Simulation summary

Calculations on Zr6N5 (C2/m) with DFT (r2SCAN) yield an ε1 at 633 nm of -15 and an imaginary part of the dielectric constant at a wavelength of 633 nm of 24.

With DFT (r2SCAN), we obtain for ScCu2Ga2 (Immm) an ε1 at 633 nm of -3.6 and an imaginary part of the dielectric constant at a wavelength of 633 nm of 12.